Simulation summary

When Ca3Se2S in P-3m1 is calculated with r2SCAN and r2SCAN+rVV10, the highest polar longitudinal frequency is 318 cm-1.
When ordered ZnTe0.2Se0.8 in R3m is calculated with r2SCAN meta-GGA, the highest polar longitudinal frequency is 243 cm-1.
When BaDy2PdO5 in P4/mbm is calculated with r2SCAN meta-GGA, the highest polar longitudinal frequency is 711 cm-1.
We ran r2SCAN and r2SCAN+rVV10 on Ca2SnTe3 in Immm and found that its highest polar longitudinal frequency is 208 cm-1.
When NaGaO2 in R-3m is calculated with r2SCAN meta-GGA, the highest polar longitudinal frequency is 631 cm-1.
We ran r2SCAN meta-GGA on chalcopyrite ZnSiN2 and found that its highest polar longitudinal frequency is 1020 cm-1.
We ran r2SCAN+U and HSE06 on α-VO(TeO3) in P2_1/c and found that its highest polar longitudinal frequency is 872 cm-1.
When Na2C3O2 in C2/c is calculated with r2SCAN meta-GGA, the highest polar longitudinal frequency is 2070 cm-1.
When TlFe2S3 in P2_1/m is calculated with r2SCAN and HSE06, the highest polar longitudinal frequency is 408 cm-1.
When NH4AlF4 in P4_2/mbc is calculated with r2SCAN and r2SCAN+rVV10, the highest polar longitudinal frequency is 3361 cm-1.
When wurtzite CuI is calculated with r2SCAN and r2SCAN+rVV10, the highest polar longitudinal frequency is 156 cm-1. In the lab, CuI (zincblende, F-43m) shows a zone-centre LO phonon of 151 cm⁻¹ (40 K).
We ran r2SCAN and r2SCAN+rVV10 on NaNdSe2 in R-3m and found that its highest polar longitudinal frequency is 218 cm-1.